Calculations on the (Mg_Si–Mg_Si) defect complex in β-Si3N4 with DFT (r2SCAN) (remark: Mg_Si–Mg_Si(-4) may not be converged) yield a lowest energy found relative to the nearest pair (charge -4, 3.89 Å apart) of -0.92 eV.
Calculations on the (Ta_Mo–N_S) defect complex in 2H-MoS2 with DFT (r2SCAN) yield a lowest energy found relative to the nearest pair (charge -2, 3.98 Å apart) of -0.08 eV, a lowest energy found relative to the nearest pair (charge -2, 4.61 Å apart) of -0.36 eV and a lowest energy found relative to the nearest pair (charge -2, 5.08 Å apart) of -0.06 eV.
With DFT (r2SCAN), we obtain for the (Sn_Si–Ga_Si) defect complex in Si-I a lowest energy found relative to the nearest pair (charge -1, 3.85 Å apart) of -0.01 eV, a lowest energy found relative to the nearest pair (charge -1, 4.52 Å apart) of -0.05 eV and a lowest energy found relative to the nearest pair (charge -1, 5.45 Å apart) of -0.04 eV.
Calculations on the (O_S–Mo_W) defect complex in 2H-WS2 with DFT (r2SCAN) yield a lowest energy found relative to the nearest pair (charge 0, 3.96 Å apart) of -0.04 eV, a lowest energy found relative to the nearest pair (charge 0, 4.6 Å apart) of -0.04 eV and a lowest energy found relative to the nearest pair (charge 0, 5.06 Å apart) of -0.05 eV.
With DFT (r2SCAN), we obtain for C on Si's site next to P on Si's site in zinc-blende SiGe in F-43m (an ordered alloy) (remark: C_Si–P_Si(+1) can rearrange into a lower defect) a lowest energy found relative to the nearest pair (charge +1, 5.55 Å apart) of -0.01 eV.
With DFT (r2SCAN), we obtain for the (Zn_In–Be_In) defect complex in zinc-blende InP in F-43m a lowest energy found relative to the nearest pair (charge -2, 5.91 Å apart) of -0.12 eV.
Calculations on the (Be_Al–B_Al) defect complex in wurtzite AlN in P63mc with DFT (r2SCAN) yield a lowest energy found relative to the nearest pair (charge -1, 4.37 Å apart) of -0.02 eV.
Calculations on the (Cl_S–Al_Zn) defect complex in zinc-blende ZnS with DFT (r2SCAN) (remark: Al_Zn–Cl_S(+2) is lower with its parts further apart) yield a lowest energy found relative to the nearest pair (charge +2, 4.47 Å apart) of -0.28 eV.